Formula	Symmetry	Functional	Result
Cu3Ir	#12	PET-MAD-S 1.6 (machine-learned potential)	volume of the conventional unit cell (8 atoms) 98.54 Å³
Ni3Nb	#11	GGA-PBEsol	unit cell volume (16 atoms) 190.2 Å³
Rh3PtCa2	#166	PET-OMat-S (machine-learned potential)	conventional cell volume (hexagonal axes, Z = 3) 328.4 Å³
BiNa2K	#225	r2SCAN+rVV10	unit cell volume (16 atoms) 476.5 Å³
ZrPbSr2O6	#123	MACE-MPA-0 (machine-learned potential)	unit cell volume (Z = 1) 152.3 Å³
V3C2	#63	r2SCAN meta-GGA	volume of the unit cell 194.0 Å³; number of formula units Z 4
MoBr4Cl	#2	r2SCAN+U+rVV10	unit-cell volume (12 atoms) 341.0 Å³
Na3H2F	#139	r2SCAN meta-GGA	unit-cell volume (Z = 2) 156.9 Å³
ZnGd2BaO5	#62	revPBE	unit-cell volume (Z = 4) 538.2 Å³
TiZr3N4	I4/mmm	GGA-PBE	unit cell volume (16 atoms) 185.5 Å³
NaAu3TiTe4	P-43m	GGA-PBEsol	volume of the unit cell (9 atoms) 265.3 Å³
Hf5TaRu6	Immm	r2SCAN meta-GGA	unit cell volume (Z = 2) 399.1 Å³
SrMgZn4P4	C2/m	GGA-PBEsol	cell volume V (20 atoms) 371.4 Å³; volume per atom 18.57 Å³
W6In4N9	#160	r2SCAN+rVV10	unit cell volume (hexagonal axes) 709.6 Å³; number of atoms in the cell 57
PdCuAs	#129	HSE06 hybrid DFT	volume of the conventional unit cell (Z = 2) 89.51 Å³; volume per atom 14.92 Å³
AlWNb2	#123	r2SCAN meta-GGA	cell volume 67.52 Å³; number of formula units Z 1
In2Zn3S6	#156	MS2	volume of the unit cell (Z = 1) 235.8 Å³; volume per atom 21.44 Å³
SrBaSi4	#10	SevenNet-0 (machine-learned potential)	volume of the unit cell 147.6 Å³; number of formula units Z 1
Cr8Al7TlSb8O48	#35	r2SCAN+U	unit cell volume 1464 Å³; number of atoms in the cell 144
Sr2SnO4	Cmce	GGA-PBEsol	unit cell volume (28 atoms) 415.3 Å³
GaIn3Rh3	#166	r2SCAN meta-GGA	conventional cell volume (hexagonal axes) 370.2 Å³; number of atoms in the cell 21
TiBaGeO5	#15	r2SCAN meta-GGA	cell volume (32 atoms) 435.8 Å³; volume per atom 13.62 Å³
SnZnTi6	#200	PET-OMAD-S (machine-learned potential)	volume of the conventional unit cell (Z = 1) 130.8 Å³; volume per atom 16.35 Å³
MoSn2Te5	#164	r2SCAN+rVV10	cell volume V (8 atoms) 242.3 Å³; volume per atom 30.29 Å³
AlZr6Ge	#8	r2SCAN meta-GGA	unit cell volume (160 atoms) 3374 Å³
In2PAs	#8	PET-OMAD-S (machine-learned potential)	cell volume V 643.1 Å³; number of formula units Z 6; volume per atom 26.79 Å³
β-Zn2P2O7	-	DFT-LDA	volume of the conventional unit cell (22 atoms) 230.0 Å³
tarbuttite (HZn2PO5)	-	GGA-PBEsol	cell volume (18 atoms) 193.8 Å³
PdZrSi	#62	GGA-PBEsol	volume of the unit cell 193.0 Å³; number of atoms in the cell 12; volume per atom 16.08 Å³
Rb2Na16Ba	R3m	r2SCAN+rVV10	unit cell volume (hexagonal axes) 2558 Å³; number of atoms in the cell 57
zincblende HgSe	-	r2SCAN+rVV10	volume of the conventional unit cell (8 atoms) 232.0 Å³
rock-salt LaTe	Fm-3m	GGA-PBE	volume of the unit cell (Z = 4) 273.1 Å³